PET-OMat-S (machine-learned potential) predicts that BaIBr (Pnma) has a volume of the conventional unit cell (Z = 4) of 466.5 Å³.

r2SCAN meta-GGA predicts that YInSe2 (R-3m) has a volume of the conventional unit cell (hexagonal axes) of 343.2 Å³ and a number of formula units Z of 3.

r2SCAN+rVV10 gives Ag2ReI6 (P-62m) a volume of the conventional unit cell (Z = 2) of 579.6 Å³.

B3LYP gives Ga2SnGeS6 (Fdd2) a volume of the conventional unit cell of 4259 Å³ and a number of atoms in the cell of 160.

PET-OMAD-S (machine-learned potential) gives CuPt-type Ga2AsSb a volume of the conventional unit cell (hexagonal axes) of 307.0 Å³ and a number of formula units Z of 3.

SevenNet-0 (machine-learned potential) predicts that Pd8Cu3 (C2/m) has a volume of the conventional unit cell (Z = 2) of 320.7 Å³.

DFT (PBEsol) gives Zn3SbI3 (Pm) a volume of the conventional unit cell (Z = 1) of 232.0 Å³ and a volume per atom of 33.15 Å³.

r2SCAN+rVV10 gives Cs2RhBr2Cl4 (I4/mmm) a volume of the conventional unit cell (18 atoms) of 531.4 Å³.

r2SCAN meta-GGA gives orthorhombic Cu3Ge a volume of the conventional unit cell of 98.96 Å³ and a number of atoms in the cell of 8.

r2SCAN+rVV10 gives Cs2Ge2S5 (C2/c) a volume of the conventional unit cell (Z = 8) of 2237 Å³.

DFT (PBEsol) predicts that Co2Ti3Ge4 (C2/m) has a volume of the conventional unit cell of 258.2 Å³ and a number of formula units Z of 2.

HSE06 hybrid DFT gives MnCd3O4 (Pmmm) a volume of the conventional unit cell (8 atoms) of 100.3 Å³.

DFT (PBEsol) predicts that Ti4TaV3Mn2 (Amm2) has a volume of the conventional unit cell of 281.4 Å³ and a number of atoms in the cell of 20.

r2SCAN+rVV10 gives TiNiAl5 (P4/mmm) a volume of the conventional unit cell (Z = 1) of 106.0 Å³.

rev-vdW-DF2 gives Ga3B4N4P3 (R3m) a volume of the conventional unit cell (hexagonal axes) of 477.8 Å³ and a number of formula units Z of 3.

MACE-MPA-0 (machine-learned potential) gives U2RuC2 (I4/mmm) a volume of the conventional unit cell of 147.0 Å³, a number of atoms in the cell of 10 and a volume per atom of 14.70 Å³.